DFT results

Calculations on orthorhombic Ir2RhAg (Pmm2, no. 25) with PBEsol yield a unit cell volume of 57.92 Å³ and a number of formula units Z of 1.
With PBE, we obtain for rhombohedral copper antimony ditelluride (R3m, no. 160) a unit cell volume (hexagonal axes) of 391.0 Å³ and a number of formula units Z of 3.
Calculations on orthorhombic Cu2InSn (Pmmn, no. 59) with r2SCAN yield a unit cell volume of 147.7 Å³ and a number of formula units Z of 2.
With r2SCAN, we obtain for AgNbSiO5 (Cc) a unit cell volume (32 atoms) of 406.7 Å³.
With PBE+U, we obtain for K2CuMnF6 (P4/mbm) a unit cell volume (Z = 2) of 297.2 Å³ and a volume per atom of 14.86 Å³.
Calculations on tetragonal SrHfS4 (P4_2/mmc, no. 131) with r2SCAN+rVV10 yield a unit cell volume (12 atoms) of 255.5 Å³ and a volume per atom of 21.29 Å³.
Calculations on rhombohedral ScNiPt3Au (R3m, no. 160) with MACE-MPA-0 (machine-learned potential) yield a unit cell volume (hexagonal axes) of 294.3 Å³ and a number of formula units Z of 3.
With r2SCAN, we obtain for cubic HfTa3C4 (Pm-3m, no. 221) a unit cell volume of 91.12 Å³ and a number of atoms in the cell of 8.
With PBEsol, we obtain for hexagonal SrNiCuSi (P6_3mc, no. 186) a unit cell volume (Z = 2) of 147.9 Å³ and a volume per atom of 18.49 Å³.
Calculations on rhombohedral Rh(NO2)3 (R3, no. 146) with r2SCAN yield a unit cell volume (hexagonal axes, 30 atoms) of 347.4 Å³.
Calculations on monoclinic lithium hydrogen carbonate (Cc, no. 9) with HSE06 yield a unit cell volume (Z = 4) of 235.9 Å³.
With r2SCANh, we obtain for orthorhombic CuAlSiAs2S (C222_1, no. 20) a unit cell volume (24 atoms) of 482.6 Å³.
Calculations on hexagonal Ta2NbP3 (P-6, no. 174) with PBE yield a unit cell volume of 108.4 Å³, a number of formula units Z of 1 and a volume per atom of 18.06 Å³.
Calculations on tetragonal YBi2O4I (P4/mmm, no. 123) with HSE06 yield a unit cell volume (Z = 1) of 146.9 Å³.
With r2SCAN+rVV10, we obtain for orthorhombic Sr2PtZnGe2 (Pmmn, no. 59) a unit cell volume (12 atoms) of 288.6 Å³ and a volume per atom of 24.05 Å³.
With PBE, we obtain for hexagonal CrZn2 (P6/mmm, no. 191) a unit cell volume (Z = 1) of 43.14 Å³.
With PBEsol, we obtain for Cu2SnS3 (Cc) a unit cell volume of 469.4 Å³ and a number of formula units Z of 4.
Calculations on monoclinic Sc8Zr2In (C2/m, no. 12) with r2SCAN yield a unit cell volume of 528.4 Å³, a number of formula units Z of 2 and a volume per atom of 24.02 Å³.
With HSE06, we obtain for hexagonal radium carbonate (P6_3mc, no. 186) a unit cell volume of 166.2 Å³, a number of atoms in the cell of 10 and a volume per atom of 16.62 Å³.
Calculations on tetragonal Cs4RbCuO2Te (P4/mmm, no. 123) with HSE06 yield a unit cell volume of 333.5 Å³ and a number of formula units Z of 1.
Calculations on rhombohedral dilithium molybdate (R-3, no. 148) with r2SCAN+D4 yield a unit cell volume (hexagonal axes) of 1672 Å³ and a number of atoms in the cell of 126.
Calculations on orthorhombic magnesium dichloride (Pmma, no. 51) with PET-MAD-S 1.6+D3(BJ) (machine-learned potential) yield a unit cell volume (Z = 2) of 135.9 Å³ and a volume per atom of 22.64 Å³.
Calculations on SrV3O8 (C2/m) with r2SCAN+U yield a unit cell volume (24 atoms) of 338.4 Å³.
With PET-OMat-S (machine-learned potential), we obtain for hexagonal Hf6PdGa2 (P-62m, no. 189) a unit cell volume of 179.7 Å³, a number of atoms in the cell of 9 and a volume per atom of 19.96 Å³.